DFT results

Crystal; Space group; Method; Electron effective mass m* [mₑ]
ScInN2; R-3m; r2SCAN meta-GGA; 0.47